DFT results

C14H10N4O4 [P-1] was studied in HSE06, where its calculated minimum direct band gap equals 4.13 eV and its calculated band gap including spin-orbit coupling equals 4.13 eV.
Hf3Ir7Si4 [C2/m, No. 12] was studied in r²SCAN, where its average interband ε₂ between 800 and 2500 nm equals 26.